First-principles data

Q: What does r²SCAN give for LiNpNSe in R-3m?
A: The theoretical bandgap energy is 0.70 eV.

Q: What does r²SCAN give for monoclinic Cu2CdGeSe2S2 in #5?
A: The convex hull distance ΔE_hull is 12 meV/atom, the atomization energy per atom is 3.43 eV per atom and the crystal density is 5.19 g/cm^3.

Task: estimate the r2SCAN shifted to the HSE06 gap result for Cs3NbH8 in Cm.
Answer: n (λ = 589 nm, E at 10° to c) 1.83, refractive index at 589 nm nearly parallel to a* 1.84 and refractive index along the b axis at 589 nm 1.84

Task: estimate the r2SCAN+rVV10 result for monoclinic NaGeCl3 in #14.
Answer: effective mass of holes in the b direction 0.51 m_e and a-axis hole effective mass 1.9 m_e

Q: What does r²SCAN give for hexagonal YbNi2Ge in #194?
A: The CIELAB lightness L* is 76, the colour parameter a* is 4, the colour coordinate b* is 7 and the C*_ab is 8.

Task: estimate the r²SCAN result for tetragonal Y2Pt4Ga3Ge in #115.
Answer: average QTAIM atomic volume of Y 15.5 Å3, average QTAIM atomic volume of Pt 23.7 Å3, average QTAIM atomic volume of Ga 13.6 Å3 and average QTAIM atomic volume of Ge 15.6 Å3

Task: estimate the HSE result for monoclinic Pd3Se4 in #12.
Answer: cell volume per atom 19.5 Å3/atom

Q: What does r²SCAN give for monoclinic Ba3In3Ga in #12?
A: The shear modulus is 14.5 GPa, the elastic modulus (E) is 36.9 GPa, the Poisson's ratio is 0.27, the crystal density is 5.39 g/cm^3, the bulk modulus −V(∂P/∂V) is 26.5 GPa and the universal anisotropy is 1.5.

Task: estimate the r2SCAN with HSE06 band edges result for Zn vacancy in wurtzite ZnS in P63mc (in the growth that favours it most) (remark: further charges may be stable).
Answer: E_form (E_F at midgap) 1.08 eV

Task: estimate the r²SCAN result for tetragonal Ba2AlGa3Te8 in #111.
Answer: formation energy from the elements -0.99 eV per atom

Task: estimate the r²SCAN result for tetragonal CoNi2Al3 in #123.
Answer: slope of ln(magnetic moment) vs. ln(volume) 1.57 and bulk modulus −V(∂P/∂V) 176 GPa

Q: What does r2SCAN shifted to the HSE06 gap give for Hg2ZnS3 in Cmc21?
A: The theoretical absorption threshold measured from the band-gap energy is 0.04 eV, the E_onset (direct absorption, α = 10/μm) is 2.69 eV, the direct absorption coefficient at 589 nm is 7.1 per μm and the photovoltaic efficiency limit of a 0.5 μm film from direct optical transitions is 31.4 %.